Compound, Space group, Method, Mean electronic permittivity
hexagonal N7 Si4 Sr1 Y1, No. 186, r2SCAN, 4.71